DFT results

compound & symmetry & theory & result \\
\hline
Ti₃O₅ & Cmc2₁, orthorhombic & r2SCAN+U & Curie Weiss temperature 11 K \\
Gd2Si2O7 & C2/m & r²SCAN & Curie Weiss temperature -10 K \\
MnSnF₆ & P312, trigonal & r2SCAN+U & Curie Weiss temperature -10 K \\
NiCr₂S₄ & C2/m, monoclinic & r²SCAN & Curie Weiss temperature -264 K; fastest magnon speed 27 km/s \\